First-principles data

- Nb3GaN (Cmcm): r2SCAN magnetic moment per formula unit 0.00 μB
- orthorhombic GdNiZnGa3 (Cmcm): r²SCAN+rVV10 total magnetic moment 0.00 μB/formula unit
- hexagonal YNiPb (P-62m): r2SCAN magnetic moment 0.00 μB per formula unit
- orthorhombic YMnAl2 (Cmcm): PBEsol total spin moment 2.46 μB per formula unit
- tetragonal AcRu2As2 (I4/mmm): r2SCAN magnetic moment per formula unit 0.00 μB
- η-W3Ni3C: r2SCAN total magnetic moment 0.00 μB per formula unit
- hexagonal NaCuP (P63/mmc): r2SCAN (remark: the magnetic order is undecided) total magnetization per formula unit 0.21 μ_B
- monoclinic BiTeCl (P21/m): r²SCAN+rVV10 net magnetic moment 0.00 μB/formula unit
- hexagonal YRu3AlBi (P-6m2): vdW-DF-C09 magnetic moment 0.40 μB/formula unit
- hexagonal Zr7V (P-6m2): PBEsol (remark: another spin order may be lower) magnetic moment per formula unit 1.39 μB
- CaSO4 (I41/a): r²SCAN+U net magnetic moment 0.00 μB per formula unit
- Ga4Si3P3N13 (P-43n): r2SCAN net magnetic moment 0.00 μB per formula unit
- monoclinic BaAg2VSe2S2 (C2): mBEEF (remark: another spin order may be lower) total magnetization per formula unit 1.06 μ_B
- monoclinic Rb2Al6Ge2Sb3As (Pm): HSE06 total magnetic moment 0.00 μB per formula unit
- tetragonal PrNiSi (P4/nmm): PBEsol+U (remark: another spin order may be lower) magnetic moment per formula unit 2.31 μB
- rhombohedral K6RhCrF12 (R-3m): rSCAN (remark: another spin order may be lower) total magnetic moment per formula unit 3.0 μB